Computed values

TiAl3 (112) deposited on AlN (11-20) by r²SCAN+rVV10 (remark: this method failed a lab check: work of separation) → work of separation 2.41 J m-2
monoclinic Na4AgPd3O8 [C2/m] by r²SCAN shifted to the HSE06 gap → static index of refraction (electronic only) 2.54, electronic contribution to the dielectric constant 6.48, refractive index at 589 nm 3.28, Δn (long-wavelength limit) 0.570, birefringence at 589 nm 1.835, energy at which direct absorption first reaches 1 per micrometre 2.04 eV